Computed values

* cubic ScBe₁₃ in Fm3̄c: r2SCAN (remark: metallic, and in good metals electrons carry most of the heat) B/G 0.91, longitudinal acoustic velocity 11.5 km/s, transverse sound velocity 7.70 km/s, average sound speed v_avg 8.42 km/s, θ_Debye 1204 K, κph,min 3.5 W m-1 K-1
* tetragonal ScPd₅Se in P4/mmm: r2SCAN (remark: metallic, and in good metals electrons carry most of the heat) B/G 2.99, longitudinal acoustic velocity 4.66 km/s, transverse sound velocity 2.24 km/s, average sound speed v_avg 2.52 km/s, θ_Debye 295 K, κph,min 0.79 W m-1 K-1
* YAlB4 in Pbam: r2SCAN (remark: metallic, and in good metals electrons carry most of the heat) B/G 1.15, longitudinal acoustic velocity 9.53 km/s, transverse sound velocity 6.05 km/s, average sound speed v_avg 6.65 km/s, θ_Debye 913 K, κph,min 2.6 W m-1 K-1
* tetragonal LaTi₂Rh₂ in I4/mmm: r2SCAN (remark: metallic, and in good metals electrons carry most of the heat) B/G 4.42, longitudinal acoustic velocity 4.55 km/s, transverse sound velocity 1.90 km/s, average sound speed v_avg 2.15 km/s, θ_Debye 236 K, κph,min 0.63 W m-1 K-1
* RuCuZn4 in C2/m: r2SCAN (remark: metallic, and in good metals electrons carry most of the heat) B/G 2.79, longitudinal acoustic velocity 4.91 km/s, transverse sound velocity 2.42 km/s, average sound speed v_avg 2.72 km/s, θ_Debye 342 K, κph,min 0.97 W m-1 K-1
* orthorhombic Mg₅Rh₆In in Immm: r2SCAN (remark: metallic, and in good metals electrons carry most of the heat) B/G 1.95, longitudinal acoustic velocity 5.39 km/s, transverse sound velocity 2.98 km/s, average sound speed v_avg 3.32 km/s, θ_Debye 400 K, κph,min 1.0 W m-1 K-1
* orthorhombic Ru₃B in Cmcm: r2SCAN (remark: metallic, and in good metals electrons carry most of the heat) B/G 3.51, longitudinal acoustic velocity 6.32 km/s, transverse sound velocity 2.87 km/s, average sound speed v_avg 3.24 km/s, θ_Debye 425 K, κph,min 1.3 W m-1 K-1
* monoclinic Cr₃CoP₄ in Pm: r2SCAN (remark: metallic, and in good metals electrons carry most of the heat) B/G 1.06, longitudinal acoustic velocity 6.39 km/s, transverse sound velocity 4.13 km/s, average sound speed v_avg 4.54 km/s, θ_Debye 572 K, κph,min 1.5 W m-1 K-1